DFT results

MgHg$_{2}$ (space group I4/mmm) by r2SCAN, harmonic → band-edge frequency ratio f$_{upper}$/f$_{lower}$ of the first phononic bandgap calculated with r2SCAN (1 if no gap exists) 1.12, vibrational zero-point energy at the r²SCAN level 16.7 meV atom⁻¹, lattice vibrational entropy (r2SCAN, T = 298 K) 153.9 J/(mol K)
(100)-oriented TiAlN surface (space group I$\bar{4}$m2), 4.2 Å thick film by PBEsol+DMFT → coefficient of the T-linear term in the electronic heat capacity 14.508 mJ/(mol K²)
Ca$_{2}$Pd$_{21}$Si$_{6}$ (space group Fm$\bar{3}$m) by r2SCAN → energy above the convex hull 0.0 meV atom⁻¹, energy of cohesion 4.75 eV per atom, DOS at E$_{F}$ 0.28 per eV per atom, bare linear specific-heat coefficient γ$_{b}$ 19.4 mJ/(mol K²), theoretical density 9.19 g cm⁻³
TiIr6Zn5 (space group Immm) by r2SCAN → energy above the convex hull 39 meV atom⁻¹, energy of cohesion 4.98 eV per atom, DOS at E$_{F}$ 0.35 per eV per atom, bare linear specific-heat coefficient γ$_{b}$ 10.1 mJ/(mol K²), theoretical density 15.45 g cm⁻³, SOC-corrected formation energy -0.388 eV per atom
CaTi$_{2}$Cu$_{3}$ (space group P4/mmm) by PBEsol+DMFT → coefficient of the T-linear term in the electronic heat capacity 28.578 mJ/(mol K²)
TaWMo$_{2}$Si$_{8}$ (space group Pmmm) by PBEsol+DMFT → coefficient of the T-linear term in the electronic heat capacity 6.52 mJ/(mol K²)
KHg$_{2}$ (space group Imma) by r2SCAN → energy above the convex hull 0.0 meV atom⁻¹, energy of cohesion 0.89 eV per atom, DOS at E$_{F}$ 0.54 per eV per atom, bare linear specific-heat coefficient γ$_{b}$ 3.81 mJ/(mol K²), theoretical density 7.67 g cm⁻³, SOC-corrected formation energy -0.312 eV per atom; vs lab value: density 7.95 g/cm³ (α, KHg2 type, orthorhombic), formation enthalpy -18.5 kcal/mol (orthorhombic, 298 K)
TiV$_{2}$Rh$_{5}$ (space group Pbam) by r2SCAN → energy above the convex hull 60 meV atom⁻¹, energy of cohesion 5.67 eV per atom, DOS at E$_{F}$ 0.89 per eV per atom, bare linear specific-heat coefficient γ$_{b}$ 16.80 mJ/(mol K²), theoretical density 9.90 g cm⁻³